crystal & symmetry & theory & result \\
\hline
Tl$_{4}$OF$_{2}$ & I$\bar{4}$2m, No. 121 & r2SCAN+rVV10 & DOS effective mass m$_{d}$* of the conduction band 0.50 mₑ; effective density of states for electrons at T = 300 K 8.8e+18 cm^-3; splitting between the lowest and second-lowest conduction bands 0.14 eV; hole mass 1.1 mₑ; DOS effective mass m*$_{DOS}$ (holes) 5.7 mₑ; effective DOS N$_{v}$ (T = 300 K) 3.4e+20 cm^-3 \\
Sr$_{4}$AlRuO$_{8}$ & Cmmm, No. 65 & DFT-r2SCAN & DOS effective mass m$_{d}$* of the conduction band 6.0 mₑ; effective density of states for electrons at T = 300 K 3.7e+20 cm^-3; energy offset of the next same-spin conduction band 0.01 eV; hole mass 4.7 mₑ; DOS effective mass m*$_{DOS}$ (holes) 6.4 mₑ; effective DOS N$_{v}$ (T = 300 K) 4.1e+20 cm^-3 \\
CuGaSiSe$_{4}$ & I$\bar{4}$, No. 82 & DFT-r2SCAN & DOS effective mass m$_{d}$* of the conduction band 0.25 mₑ; effective density of states for electrons at T = 300 K 3.1e+18 cm^-3; splitting between the lowest and second-lowest conduction bands 0.76 eV; hole mass 1.2 mₑ; DOS effective mass m*$_{DOS}$ (holes) 3.1 mₑ; effective DOS N$_{v}$ (T = 300 K) 1.3e+20 cm^-3 \\
Rb$_{2}$CaNpTe$_{4}$ & P2/m, No. 10 & r2SCAN+rVV10 & DOS effective mass m$_{d}$* of the conduction band 6.0 mₑ; effective density of states for electrons at T = 300 K 3.7e+20 cm^-3; energy offset of the next same-spin conduction band 0.01 eV; hole mass 1.0 mₑ; DOS effective mass m*$_{DOS}$ (holes) 1.7 mₑ; effective DOS N$_{v}$ (T = 300 K) 5.7e+19 cm^-3 \\
Cs$_{3}$MnF$_{5}$ & I4/mcm, No. 140 & r2SCAN+U & DOS effective mass m$_{d}$* of the conduction band 0.53 mₑ; effective density of states for electrons at T = 300 K 9.7e+18 cm^-3; energy offset of the next same-spin conduction band 1.22 eV; DOS effective mass m*$_{DOS}$ (holes) 34 mₑ; effective DOS N$_{v}$ (T = 300 K) 5e+21 cm^-3; splitting between the top valence band and the next same-spin band 0.00 eV \\
SrLaAgTe$_{3}$ & C2/m, No. 12 & r2SCAN+rVV10 & DOS effective mass m$_{d}$* of the conduction band 0.44 mₑ; effective density of states for electrons at T = 300 K 7.4e+18 cm^-3; splitting between the lowest and second-lowest conduction bands 0.51 eV; hole mass 0.52 mₑ; DOS effective mass m*$_{DOS}$ (holes) 0.90 mₑ; effective DOS N$_{v}$ (T = 300 K) 2.2e+19 cm^-3 \\
Li2Mo4O13 & P-1 & DFT-r2SCAN & DOS effective mass m$_{d}$* of the conduction band 7.7 mₑ; effective density of states for electrons at T = 300 K 5.4e+20 cm^-3; splitting between the lowest and second-lowest conduction bands 0.05 eV; hole mass 4.0 mₑ; DOS effective mass m*$_{DOS}$ (holes) 4.2 mₑ; effective DOS N$_{v}$ (T = 300 K) 2.2e+20 cm^-3 \\
C$_{22}$H$_{30}$N$_{4}$O$_{6}$ & P$\bar{1}$, No. 2 & r2SCAN+rVV10 & DOS effective mass m$_{d}$* of the conduction band 9.5 mₑ; effective density of states for electrons at T = 300 K 7.3e+20 cm^-3; splitting between the lowest and second-lowest conduction bands 1.22 eV; hole mass 1.9 mₑ; DOS effective mass m*$_{DOS}$ (holes) 5.5 mₑ; effective DOS N$_{v}$ (T = 300 K) 3.2e+20 cm^-3 \\
CuZnSi2O6 & C2/c & DFT-r2SCAN & DOS effective mass m$_{d}$* of the conduction band 12 mₑ; effective density of states for electrons at T = 300 K 1e+21 cm^-3; energy offset of the next same-spin conduction band 2.33 eV; hole mass 9.6 mₑ; DOS effective mass m*$_{DOS}$ (holes) 12 mₑ; effective DOS N$_{v}$ (T = 300 K) 1e+21 cm^-3 \\
rock-salt CrN & Fm-3m & DFT-r2SCAN & DOS effective mass m$_{d}$* of the conduction band 0.54 mₑ; effective density of states for electrons at T = 300 K 1e+19 cm^-3; energy offset of the next same-spin conduction band 0.00 eV; hole mass 1.0 mₑ; DOS effective mass m*$_{DOS}$ (holes) 2.9 mₑ; effective DOS N$_{v}$ (T = 300 K) 1.2e+20 cm^-3 \\
CH$_{8}$N$_{10}$ & P$\bar{1}$, No. 2 & r2SCAN+rVV10 & DOS effective mass m$_{d}$* of the conduction band 7.1 mₑ; effective density of states for electrons at T = 300 K 4.7e+20 cm^-3; splitting between the lowest and second-lowest conduction bands 0.02 eV; hole mass 10 mₑ; DOS effective mass m*$_{DOS}$ (holes) 11 mₑ; effective DOS N$_{v}$ (T = 300 K) 8.8e+20 cm^-3 \\
Li2HgHfF8 & I-4 & DFT-r2SCAN & DOS effective mass m$_{d}$* of the conduction band 0.94 mₑ; effective density of states for electrons at T = 300 K 2.3e+19 cm^-3; splitting between the lowest and second-lowest conduction bands 2.76 eV; hole mass 20 mₑ; DOS effective mass m*$_{DOS}$ (holes) 31 mₑ; effective DOS N$_{v}$ (T = 300 K) 4.2e+21 cm^-3 \\
BaGe(BO3)2 & R-3 & DFT-r2SCAN & DOS effective mass m$_{d}$* of the conduction band 1.6 mₑ; effective density of states for electrons at T = 300 K 5.1e+19 cm^-3; splitting between the lowest and second-lowest conduction bands 1.19 eV; hole mass 3.7 mₑ; DOS effective mass m*$_{DOS}$ (holes) 12 mₑ; effective DOS N$_{v}$ (T = 300 K) 1.1e+21 cm^-3 \\
FeP$_{3}$O$_{9}$ & P2$_{1}$2$_{1}$2$_{1}$, No. 19 & r2SCAN+U & DOS effective mass m$_{d}$* of the conduction band 32 mₑ; effective density of states for electrons at T = 300 K 4.6e+21 cm^-3; energy offset of the next same-spin conduction band 0.00 eV; hole mass 17 mₑ; DOS effective mass m*$_{DOS}$ (holes) 13 mₑ; effective DOS N$_{v}$ (T = 300 K) 1.1e+21 cm^-3 \\
Na$_{2}$TbHoS$_{4}$ & P2/m, No. 10 & DFT-r2SCAN & DOS effective mass m$_{d}$* of the conduction band 1.2 mₑ; effective density of states for electrons at T = 300 K 3.2e+19 cm^-3; splitting between the lowest and second-lowest conduction bands 0.01 eV; hole mass 1.0 mₑ; DOS effective mass m*$_{DOS}$ (holes) 2.0 mₑ; effective DOS N$_{v}$ (T = 300 K) 7.2e+19 cm^-3 \\
Cs$_{2}$AgF$_{4}$ & Cmce, No. 64 & DFT-r2SCAN & DOS effective mass m$_{d}$* of the conduction band 9.7 mₑ; effective density of states for electrons at T = 300 K 7.6e+20 cm^-3; energy offset of the next same-spin conduction band 0.00 eV; exchange splitting between the conduction band minima of the two spin channels 3.45 eV; hole mass 1.3 mₑ; DOS effective mass m*$_{DOS}$ (holes) 1.8 mₑ \\
CeGdZn2As2O2 & P4mm & DFT-r2SCAN & DOS effective mass m$_{d}$* of the conduction band 0.39 mₑ; effective density of states for electrons at T = 300 K 6.1e+18 cm^-3; energy offset of the next same-spin conduction band 0.59 eV; exchange splitting between the conduction band minima of the two spin channels 0.17 eV; hole mass 13 mₑ; DOS effective mass m*$_{DOS}$ (holes) 8.2 mₑ \\
cubic Nd$_{2}$O$_{3}$ & - & DFT-r2SCAN & DOS effective mass m$_{d}$* of the conduction band 0.55 mₑ; effective density of states for electrons at T = 300 K 1e+19 cm^-3; splitting between the lowest and second-lowest conduction bands 0.44 eV; hole mass 6.6 mₑ; DOS effective mass m*$_{DOS}$ (holes) 15 mₑ; effective DOS N$_{v}$ (T = 300 K) 1.5e+21 cm^-3 \\
K$_{3}$PrTm$_{2}$Te$_{6}$ & C2/m, No. 12 & r2SCAN+rVV10 & DOS effective mass m$_{d}$* of the conduction band 1.4 mₑ; effective density of states for electrons at T = 300 K 4.1e+19 cm^-3; splitting between the lowest and second-lowest conduction bands 0.19 eV; hole mass 0.53 mₑ; DOS effective mass m*$_{DOS}$ (holes) 0.96 mₑ; effective DOS N$_{v}$ (T = 300 K) 2.3e+19 cm^-3 \\
BaCu$_{2}$GeS$_{4}$ & I$\bar{4}$2m, No. 121 & DFT-r2SCAN & DOS effective mass m$_{d}$* of the conduction band 0.58 mₑ; effective density of states for electrons at T = 300 K 1.1e+19 cm^-3; splitting between the lowest and second-lowest conduction bands 1.61 eV; hole mass 0.96 mₑ; DOS effective mass m*$_{DOS}$ (holes) 1.1 mₑ; effective DOS N$_{v}$ (T = 300 K) 2.9e+19 cm^-3 \\
C$_{4}$H$_{18}$B$_{12}$ & C2/c, No. 15 & r2SCAN+rVV10 & DOS effective mass m$_{d}$* of the conduction band 8.3 mₑ; effective density of states for electrons at T = 300 K 6e+20 cm^-3; splitting between the lowest and second-lowest conduction bands 0.00 eV; hole mass 6.5 mₑ; DOS effective mass m*$_{DOS}$ (holes) 7.7 mₑ; effective DOS N$_{v}$ (T = 300 K) 5.4e+20 cm^-3 \\
ZnFe2F6 & P21/c & r2SCAN+U & DOS effective mass m$_{d}$* of the conduction band 0.53 mₑ; effective density of states for electrons at T = 300 K 9.8e+18 cm^-3; energy offset of the next same-spin conduction band 0.80 eV; DOS effective mass m*$_{DOS}$ (holes) 36 mₑ; effective DOS N$_{v}$ (T = 300 K) 5.5e+21 cm^-3; splitting between the top valence band and the next same-spin band 0.00 eV \\
NH$_{4}$N$_{2}$SO$_{2}$F$_{5}$ & P2$_{1}$/m, No. 11 & r2SCAN+rVV10 & DOS effective mass m$_{d}$* of the conduction band 5.8 mₑ; effective density of states for electrons at T = 300 K 3.5e+20 cm^-3; splitting between the lowest and second-lowest conduction bands 0.00 eV; hole mass 39 mₑ; DOS effective mass m*$_{DOS}$ (holes) 27 mₑ; effective DOS N$_{v}$ (T = 300 K) 3.6e+21 cm^-3 \\
TlAgCa$_{2}$Cl$_{6}$ & R3, No. 146 & r2SCAN+rVV10 & DOS effective mass m$_{d}$* of the conduction band 1.0 mₑ; effective density of states for electrons at T = 300 K 2.5e+19 cm^-3; splitting between the lowest and second-lowest conduction bands 1.17 eV; hole mass 23 mₑ; DOS effective mass m*$_{DOS}$ (holes) 25 mₑ; effective DOS N$_{v}$ (T = 300 K) 3.1e+21 cm^-3 \\